{"compound": "POF", "space_group": "P2_1", "method": "r2SCAN meta-GGA", "remark": "signs depend on the cell's orientation", "second-harmonic coefficient (d23) [pm/V]": 3.32, "second-harmonic coefficient (d22) [pm/V]": 1.19, "second-harmonic coefficient (d14) [pm/V]": -0.97, "second-harmonic coefficient (d16) [pm/V]": 0.67}
{"compound": "Sc4Ru2RhIn", "space_group": "R-3m", "method": "r2SCAN meta-GGA", "remark": "metallic, and in good metals electrons carry most of the heat", "bulk over shear modulus": 2.97, "longitudinal sound speed [km/s]": 5.14, "transverse sound speed [km/s]": 2.47, "mean sound speed [km/s]": 2.78, "Debye temperature [K]": 318, "minimum lattice thermal conductivity [W/(m K)]": 0.83}